La2NiInO6 in P21/c, #14
functional: r2SCAN+U
average Bader volume of La: 17.8 Å^3
average Bader volume of Ni: 7.7 Å^3
average Bader volume of In: 10.9 Å^3
average Bader volume of O: 12.4 Å^3

Cr8Co in I4/mmm, #139
functional: r²SCAN
average Bader volume of Cr: 12.5 Å^3
average Bader volume of Co: 13.8 Å^3

YZnSn2 in P4/mmm
functional: r²SCAN
average Bader volume of Y: 16.4 Å^3
average Bader volume of Zn: 19.9 Å^3
average Bader volume of Sn: 28.2 Å^3

Ti6MnGa2 in P-62m
functional: r²SCAN
average Bader volume of Ti: 12.9 Å^3
average Bader volume of Mn: 21.8 Å^3
average Bader volume of Ga: 23.4 Å^3

La4NiO8 in Cmmm, #65
functional: r2SCAN+U
average Bader volume of La: 17.8 Å^3
average Bader volume of Ni: 6.5 Å^3
average Bader volume of O: 12.7 Å^3

Nb7Ga3 in C2/m, #12
functional: r²SCAN
average Bader volume of Nb: 16.8 Å^3
average Bader volume of Ga: 17.7 Å^3

Cs4(O2)6Cl in Im-3, #204
functional: r²SCAN
average Bader volume of Cs: 38.9 Å^3
average Bader volume of Cl: 47.9 Å^3
average Bader volume of O: 15.0 Å^3

Ta2GaN in P63/mmc
functional: r²SCAN
average Bader volume of Ta: 14.2 Å^3
average Bader volume of Ga: 16.3 Å^3
average Bader volume of N: 9.9 Å^3

Sc4GeSe2 in Cmcm
functional: r²SCAN
average Bader volume of Sc: 13.6 Å^3
average Bader volume of Ge: 35.5 Å^3
average Bader volume of Se: 29.4 Å^3

ordered LaGa0.5Al3.5 in P-4m2, #115
functional: r²SCAN
average Bader volume of La: 24.0 Å^3
average Bader volume of Ga: 24.8 Å^3
average Bader volume of Al: 19.8 Å^3

YMg2Sn2 in Cmcm, #63
functional: r²SCAN
average Bader volume of Y: 17.6 Å^3
average Bader volume of Mg: 13.8 Å^3
average Bader volume of Sn: 38.4 Å^3

La8Ge3Se4S in R-3m, #166
functional: r2SCAN+rVV10
average Bader volume of La: 23.6 Å^3
average Bader volume of Ge: 35.7 Å^3
average Bader volume of Se: 34.3 Å^3
average Bader volume of S: 30.5 Å^3

Mg3ZrCo8 in R3m
functional: r²SCAN
average Bader volume of Mg: 5.6 Å^3
average Bader volume of Zr: 14.3 Å^3
average Bader volume of Co: 16.3 Å^3

Cu2CoO3 in Pmmn, #59
functional: r2SCAN+U
average Bader volume of Cu: 9.7 Å^3
average Bader volume of Co: 9.2 Å^3
average Bader volume of O: 10.8 Å^3

AgCd2AlS4 in I-42m, #121
functional: r²SCAN
average Bader volume of Ag: 22.8 Å^3
average Bader volume of Cd: 20.1 Å^3
average Bader volume of Al: 5.3 Å^3
average Bader volume of S: 29.5 Å^3

NiRhGa2 in P4/mmm, #123
functional: r²SCAN
average Bader volume of Ni: 12.1 Å^3
average Bader volume of Rh: 16.3 Å^3
average Bader volume of Ga: 11.5 Å^3